{"compound": "LaYCo6", "space_group": "R3m", "method": "r2SCAN", "plasma frequency [eV]": 2.61, "rms Fermi velocity [×10⁵ m/s]": 2.22, "resistivity times mean free path [×10⁻¹⁶ Ω m²]": 19.9, "lowest plasma frequency [eV]": 2.47, "highest plasma frequency [eV]": 2.68, "resistivity times mean free path along best axis [×10⁻¹⁶ Ω m²]": 17.3}
{"compound": "C12H12CuN8", "space_group": "P-1", "method": "r2SCAN+rVV10", "energy above hull [meV/atom]": 274, "cohesive energy [eV/atom]": 4.86, "density [g/cm³]": 1.73}